r²SCAN+U gives the lanthanum iron oxide La$_{3}$Fe$_{2}$O$_{10}$ [C2/m, monoclinic] an average on-site IFC (La) of 133 N/m, an average on-site IFC (Fe) of 365 N/m and an average on-site IFC (O) of 159 N/m.
r²SCAN+rVV10 with HSE06 band edges gives interstitial H in gallium selenide Ga$_{7}$Se$_{10}$ [R32, rhombohedral] (growth conditions most conducive to defect formation) a formation energy with the Fermi level at midgap of 1.37 eV.
DFT-r2SCAN gives LaRuIrGe2 [I-4m2] a shear elastic modulus of 79.8 GPa, a Young modulus of 200 GPa, a Poisson coefficient of 0.25, a volumetric mass density of 10.2 g cm⁻³, a bulk modulus of 132 GPa and a universal elastic anisotropy index of 0.19.
DFT-r2SCAN gives Fe$_{5}$Pd$_{2}$Pt$_{5}$ intermetallic [C2/m, monoclinic] an EFG tensor eigenvalue V$_{zz}$ for Pd of 2.79 ×10²¹ V/m², an electric field gradient asymmetry η at the palladium nucleus of 0.31, a magnitude of C$_{Q}$(Pd) of 44.5 MHz and a maximum palladium nuclear quadrupole resonance (NQR) frequency of 13.1 MHz.